Computed values

kesterite MgCu2SnSe4 by r2SCAN => cell volume V 384.0 Å³, number of atoms in the cell 16
inverse trirutile Cr2WO6 in P42/mnm by r2SCAN+U+rVV10 => cell volume V 185.8 Å³, number of formula units Z 2
trigonal Mo2In9S4 in P-3m1 by r2SCAN+rVV10 => cell volume V (Z = 1) 340.2 Å³
ramsdellite-type TiO2 by B3LYP => cell volume V 140.3 Å³, number of formula units Z 4
hexagonal SrGa2 in P6/mmm by revPBE => cell volume V (3 atoms) 82.07 Å³
monoclinic LuBS3 in C2/m by LDA => cell volume V 330.0 Å³, number of formula units Z 4, volume per atom 16.50 Å³
C26H28N6O4S2 in P-1 by r2SCAN+rVV10 => cell volume V (Z = 1) 607.9 Å³
triclinic Nd2Mn3Sb4S12 in P-1 by r2SCAN => cell volume V 470.4 Å³, number of atoms in the cell 21, volume per atom 22.40 Å³
triclinic SrAuAg in P-1 by r2SCAN => cell volume V (Z = 2) 149.8 Å³
tetragonal Pb3ZrNb2O9 in P4/mmm by PBEsol => cell volume V 202.7 Å³, number of formula units Z 1
Zn3In2Te6 in C2 by r2SCAN+rVV10 => cell volume V 694.1 Å³, number of atoms in the cell 22, volume per atom 31.55 Å³
t-HfO2 by PBEsol => cell volume V (6 atoms) 65.54 Å³, volume per atom 10.92 Å³
hexagonal Sc3SiN2 in P63/mmc by r2SCAN => cell volume V (12 atoms) 165.5 Å³, volume per atom 13.79 Å³
Cu3InTe4 in P-4m2 by r2SCAN+rVV10 => cell volume V 216.3 Å³, number of formula units Z 1
rhombohedral LaScPd2 in R-3m by r2SCAN => cell volume V (hexagonal axes, Z = 3) 271.6 Å³
tetragonal ordered Mg0.5Zn0.5O in P4/mmm by BEEF-vdW => cell volume V (4 atoms) 40.16 Å³, volume per atom 10.04 Å³
CoCuAl6 in P-6m2 by r2SCAN => cell volume V (Z = 1) 115.1 Å³, volume per atom 14.38 Å³
Ba2PdO3 in Immm by r2SCAN+rVV10 => cell volume V 207.0 Å³, number of formula units Z 2
orthorhombic SrZn4 in Cmcm by r2SCAN => cell volume V (20 atoms) 400.8 Å³, volume per atom 20.04 Å³
Tl8Po3 in C2/m by r2SCAN+rVV10 => cell volume V 711.0 Å³, number of atoms in the cell 22
rhombohedral CO14 in R-3m by r2SCAN+rVV10+SOC => cell volume V (hexagonal axes) 546.3 Å³, number of atoms in the cell 45
MgLa2HfO6 in R-3 by HSE06 => cell volume V (hexagonal axes) 388.6 Å³, number of atoms in the cell 30
cubic Na2CaGe in Fm-3m by r2SCAN => cell volume V 379.6 Å³, number of formula units Z 4
orthorhombic CsSrBr3 in Pnma by r2SCAN+rVV10 => cell volume V (20 atoms) 796.2 Å³, volume per atom 39.81 Å³